Simulation summary

r²SCAN+rVV10 run on rock-salt indium monotelluride finished: volume of the conventional unit cell = 237.2 Å³, number of formula units Z = 4, volume per atom = 29.65 Å³
DFT (PBE) run on CuScSi (Pnma) finished: volume of the conventional unit cell (12 atoms) = 189.1 Å³
MACE-MPA-0 (machine-learned potential) run on NaO (sodium peroxide) (P4₂/mmc) finished: volume of the conventional unit cell = 68.88 Å³, number of atoms in the cell = 4
r2SCAN meta-GGA run on NaNbO₃ (sodium niobate) (R3m) finished: volume of the conventional unit cell (hexagonal axes, Z = 3) = 186.8 Å³, volume per atom = 12.45 Å³
r2SCAN meta-GGA run on hexagonal Gd2O3 (P-3m1) finished: volume of the conventional unit cell (5 atoms) = 70.98 Å³, volume per atom = 14.20 Å³
DFT (PBE) run on Si₉H (P3̄m1) finished: volume of the conventional unit cell (20 atoms) = 406.2 Å³
DFT (PBEsol) run on SiGe (Imm2) finished: volume of the conventional unit cell = 179.8 Å³, number of atoms in the cell = 8, volume per atom = 22.48 Å³
r2SCAN meta-GGA run on MgAl₂O₄ (magnesium aluminate) (P2₁) finished: volume of the conventional unit cell (14 atoms) = 172.8 Å³, volume per atom = 12.34 Å³